DFT results

Formula & Space group & Theory & Longitudinal sound velocity v$_l$ (polycrystalline) [km/s] & Polycrystalline shear wave velocity [km/s] & Θ$_D$ (elastic) [K] \\
\hline
triclinic ZnCuAgSiTe$_2$Se$_2$ & P1 & PBEsol & 3.960 & 1.981 & 227.4 \\
trigonal PtCo & P$\bar{3}$m1 & PBEsol & 4.863 & 2.399 & 340.2 \\